{"compound": "monoclinic RhSbP", "space_group": "P21/c, monoclinic", "method": "r2SCAN + SOC", "remark": "The undoped crystal's own electrons and holes change the coefficient by 10 μV/K or more up to 10¹⁸ per cm³ at 600 K and up to 10¹⁹ at 900 K, and the second set's often at heavier doping and lower temperature too. Those values hang on the gap, and on giving electrons and holes the same relaxation time. r2SCAN usually makes a gap too narrow. HSE06 gives these bands a gap of 0.71 eV", "lowest principal conductivity over scattering time at 300 K without doping [×10¹⁸ per Ω m s]": 0.00011, "lowest principal conductivity over scattering time at 600 K without doping [×10¹⁸ per Ω m s]": 0.052, "lowest principal conductivity over scattering time at 900 K without doping [×10¹⁸ per Ω m s]": 0.61}
{"compound": "cubic TiMo2", "space_group": "Fd-3m, cubic", "method": "OFR2", "average volume per atom [Å³/atom]": 16.6}
{"compound": "orthorhombic aluminum molybdate", "system": "native O interstitial (O_{i})", "method": "r2SCAN with HSE06 band edges", "number of unpaired electrons in the +1 charge state": 1, "number of unpaired electrons in the 0 charge state": 0.00, "number of unpaired electrons in the -1 charge state": 1, "number of unpaired electrons in the -2 charge state": 0.00}
{"compound": "coesite (silica)", "system": "C atom occupying an O lattice site (C_{O}), site 8f at 0.23 0.35 0.67, in the growth that favours it most", "method": "r2SCAN with HSE06 band edges", "remark": "further charges may be stable", "defect formation energy at the valence band maximum (q = +2) [eV]": 0.96, "defect formation energy at the valence band maximum (q = +1) [eV]": 1.62, "defect formation energy at the valence band maximum (q = 0) [eV]": 3.92, "defect formation energy at the valence band maximum (q = -1) [eV]": 9.01, "defect formation energy at the valence band maximum (q = -2) [eV]": 14.01}
{"compound": "Ba2Rh4InSn3", "space_group": "P-4m2", "method": "DFT (r2SCAN)", "⟨V_Bader⟩(Ba) [Å^3]": 25.2, "⟨V_Bader⟩(Rh) [Å^3]": 23.6, "⟨V_Bader⟩(In) [Å^3]": 20.6, "⟨V_Bader⟩(Sn) [Å^3]": 22.5}
{"compound": "triclinic Na2Mg(SeO4)2·2H2O", "space_group": "P-1, triclinic", "method": "DFT (r2SCAN)", "r.m.s. amplitude of vibration of hydrogen parallel to the a axis at 298 K [angstrom]": 0.179, "√⟨u_b²⟩ of H at 298 K [angstrom]": 0.174, "root mean square atomic displacement (H, ∥ c, 298 K) [angstrom]": 0.152, "r.m.s. amplitude of vibration of selenium parallel to the a axis at 298 K [angstrom]": 0.083, "√⟨u_b²⟩ of Se at 298 K [angstrom]": 0.091, "root mean square atomic displacement (Se, ∥ c, 298 K) [angstrom]": 0.092}
{"compound": "BeI2", "space_group": "Ibam", "method": "HSE06+D3", "net spin moment [μB/atom]": 0.00}
{"compound": "Mg2CdZn2Te5", "space_group": "I-4m2", "method": "r2SCAN+rVV10", "per-axis rms displacement of Mg atoms from equilibrium at 298 K [angstrom]": 0.136, "per-axis rms displacement of Cd atoms from equilibrium at 298 K [angstrom]": 0.141, "per-axis rms displacement of Zn atoms from equilibrium at 298 K [angstrom]": 0.134, "per-axis rms displacement of Te atoms from equilibrium at 298 K [angstrom]": 0.119}
{"compound": "orthorhombic HfNb2Ru5B2", "space_group": "Cmmm, orthorhombic", "method": "DFT (r2SCAN)", "DOS at the Fermi level (SOC included) [per eV per atom]": 0.23, "cohesive energy including spin-orbit coupling [eV per atom]": 6.79}
{"compound": "monoclinic SrBOF3", "space_group": "P21/c, monoclinic", "method": "DFT (r2SCAN)", "highest phonon frequency ω_max [cm^-1]": 1268, "average phonon wavenumber [cm^-1]": 429, "Debye temperature from the first moment of the phonon density of states [K]": 824, "width of the widest forbidden frequency range between phonon bands [cm^-1]": 47, "zero-point energy [meV atom⁻¹]": 79.8, "specific heat cv at 298 K [J/(g K)]": 0.617}
{"compound": "orthorhombic KAg2ZnF5", "space_group": "Immm, orthorhombic", "method": "DFT (r2SCAN)", "mh* along b [mₑ]": 1.9, "a-axis hole effective mass [mₑ]": 12, "c-axis hole effective mass [mₑ]": 20}
{"compound": "amorphous Ge24Sb8Te18S50", "method": "r2SCAN+rVV10", "remark": "a learned potential made the glass", "harmonic phonon specific heat at 100 K [J/(g K)]": 0.223, "harmonic phonon specific heat at 150 K [J/(g K)]": 0.278, "harmonic phonon specific heat at 200 K [J/(g K)]": 0.311, "harmonic phonon specific heat at 250 K [J/(g K)]": 0.331, "harmonic phonon specific heat at 300 K [J/(g K)]": 0.343, "harmonic phonon specific heat at 400 K [J/(g K)]": 0.357}
{"compound": "orthorhombic BaEr2ZnO5", "space_group": "Pnma, orthorhombic", "method": "r2SCAN shifted to the HSE06 gap", "remark": "4f levels left out", "photon energy at which the direct absorption coefficient reaches 1 μm⁻¹ [eV]": 5.38, "theoretical absorption edge offset above Eg [eV]": 0.68, "photon energy at which the direct absorption coefficient reaches 10 μm⁻¹ [eV]": 6.03, "direct optical absorption coefficient α at λ = 589 nm [per μm]": 0.00, "maximum theoretical PV efficiency for a 0.5-micrometer-thick absorber (direct absorption only) [%]": 0.0}
{"compound": "cubic Nb6CoAl", "space_group": "Pm-3, cubic", "method": "DFT (r2SCAN)", "number of electrons in occupied 4d states per Nb atom": 4.3, "niobium 4d band centre (filled states only, Fermi level at zero) [eV]": -2.05, "number of electrons in occupied 3d states per Co atom": 7.7, "cobalt 3d band centre (filled states only, Fermi level at zero) [eV]": -2.21, "number of electrons in occupied 3p states per Al atom": 2.2, "aluminum 3p band centre (filled states only, Fermi level at zero) [eV]": -2.69}
{"compound": "monoclinic AgNCO", "space_group": "P21/m, monoclinic", "system": "+1% biaxial strain in the (001) plane", "method": "DFT (LDA)", "lowest q = 0 optical phonon frequency ν_opt (minus sign if imaginary) [cm^-1]": 33.60}
{"compound": "Na2SrThF8", "space_group": "I-4m2", "method": "DFT (r2SCAN)", "E_above_hull [meV atom⁻¹]": 9, "E_coh [eV per atom]": 5.34, "density [g/cc]": 4.85, "formation energy with SOC [eV per atom]": -3.929}